Computed values

* Pa4VO10 in R-3m: r2SCAN cell volume per atom 12.7 Å³ per atom
* Sr2Ag2SeSF2 in Pmma: r²SCAN+rVV10 cell volume per atom 19.1 Å³ per atom
* MgZnO2 in P4/nmm, #129, under 1.5 GPa pressure: rigid-ion Morse (force field) cell volume per atom 9.2 Å³ per atom
* Al2RuMoSe6 in P-1, #2, non-spin-polarized: r²SCAN+rVV10 cell volume per atom 22.1 Å³ per atom